Computed values

Task: estimate the r2SCAN+rVV10 result for LiNiN (P-6m2, no. 187).
Answer: unit-cell volume (Z = 1) 37.20 Å³

Q: What does r2SCAN meta-GGA give for grossite (CaAl4O7)?
A: The unit-cell volume (48 atoms) is 596.2 Å³.

Task: estimate the r2SCAN meta-GGA result for LiRhTe2 (P-3m1, no. 164).
Answer: unit-cell volume (Z = 1) 87.58 Å³ and volume per atom 21.90 Å³

Q: What does MACE-MPA-0 (machine-learned potential) give for BaRu2O6 (P-31m, no. 162)?
A: The unit-cell volume (9 atoms) is 140.8 Å³ and the volume per atom is 15.65 Å³.

Task: estimate the r2SCAN+U result for Sr7Mn4O13 (P21/c).
Answer: unit-cell volume (48 atoms) 676.8 Å³

Q: What does PET-OMAD-S (machine-learned potential) give for Au5Sn (C2/m, no. 12)?
A: The unit-cell volume is 214.9 Å³ and the number of formula units Z is 2.

Task: estimate the r2SCAN+rVV10 result for Mg2Cd3S4Te (R3m, no. 160).
Answer: unit-cell volume (hexagonal axes) 779.3 Å³ and number of formula units Z 3

Task: estimate the DFT (PBEsol) result for K3NbSe4 (I-43m, no. 217).
Answer: unit-cell volume 500.5 Å³ and number of formula units Z 2